## NbTi2O6 (space group C222)
PBE results
remark: another spin order may be lower
total magnetic moment per formula unit: 0.91 μB

## Mn1 Si2 Ti1 (space group Pbam)
r²SCAN results
net magnetic moment: 0.00 μB/formula unit

## O5 Pa1 V1 (space group Pnma)
r²SCAN+rVV10 results
magnetic moment: 0.00 μB per formula unit

## Hf4PtSi5 (space group Pmmn)
r²SCAN results
total spin moment: 0.00 μB per formula unit

## Fe2 Ga1 Sb1 (space group Pmn21)
PBEsol results
remark: another spin order may be lower
total magnetic moment per formula unit: 3.66 μB

## FeTaO4 (iron orthotantalate) (space group I41md)
r²SCAN+rVV10 results
magnetic moment: 0.00 μB/formula unit

## Ag2 Al1 Fe1 O4 (space group P-3m1)
r²SCAN+U results
magnetic moment: 0.00 μB/formula unit

## Co1 F5 Pb1 (space group P21/c)
r²SCAN results
total magnetic moment: 0.00 μB per formula unit

## C1 Fe2 Nd1 Si1 (space group Cmcm)
PBE results
remark: 4f moments left out
total spin moment per formula unit: 0.00 μB

## Ba1 Ca1 Cl4 (space group Pmc21)
r²SCAN+rVV10 results
net moment per formula unit: 0.00 μB

## Co1 Cu7 O28 Sr16 (space group P1)
r²SCAN+U results
remark: the magnetic order is undecided
total magnetic moment per formula unit: 2.00 μB

## Co1 Fe2 Ni1 (space group P4/mmm)
r²SCAN results
total magnetic moment: 8.63 μB/formula unit

## Ag2 Cu2 O6 Te1 (space group C2/m)
revPBE+D3(BJ) results
net magnetic moment: 0.00 μB/formula unit

## Mg1 Ni1 O4 Pd1 (space group P2/m)
r²SCAN+U results
magnetic moment: 0.00 μB/formula unit

## CaMnF6 (space group P312)
PBEsol+U results
remark: another spin order may be lower
total spin moment: 3.00 μB per formula unit

## O1 Sc1 Sr1 (space group Cmcm)
r²SCAN results
remark: the magnetic order is undecided
magnetic moment: 0.30 μB/formula unit